Simulation summary

We ran r²SCAN+D3(BJ)-ATM on KSrRhH6 (F-43m) (+3% biaxial strain in the (110) plane) and found that its static permittivity is 8.2. When Ag2PdMg (P4/mmm, no. 123) is calculated with DFT-r2SCAN, the resistivity times mean free path along worst axis is 18.8 ×10⁻¹⁶ Ω m². When Ni3Fe3C2 (P321, no. 150) ((1,1) superlattice) is calculated with DFT-r2SCAN, the net moment is 0.93 μB/atom. We ran DFT-r2SCAN on AlZnON (Pmc2_1, no. 26) and found that its band edge's slope at 300 K (conduction edge at a fixed lattice) is -0.19 meV/K, its band edge's zero point shift (conduction edge at a fixed lattice) is -120 meV and its band edge's shift at 300 K (conduction edge at a fixed lattice) is -150 meV. We ran r²SCAN+rVV10 on PdTi2S6 (P-1) and found that its highest phonon frequency is 477 cm-1, its mean phonon frequency is 247 cm-1, its Debye temperature of the mean phonon frequency is 473 K, its widest phonon gap is 64 cm-1, its zero point energy is 45.9 meV/atom and its isochoric specific heat at 298 K is 0.498 J/(g K). When ordered AgHg0.5Zn0.5Cl2 (I-42m, no. 121) is calculated with DFT-r2SCAN (remark: without LO-TO splitting), the top optical phonon is 282 cm-1. We ran r²SCAN+rVV10 on URa2S6 (P4_2/nmc, no. 137) and found that its electron density of states mass is 5.4 m_e, its effective density of conduction states at 300 K is 3.2e+20 per cm³, its distance to the next conduction band of its spin is 0.00 eV, its distance to the conduction bottom of the other spin is 0.26 eV, its hole mass is 3.1 m_e and its hole density of states mass is 3.3 m_e. When SnZnSr4 (P-1, no. 2) is calculated with DFT-r2SCAN, the net moment is 0.00 μB/atom.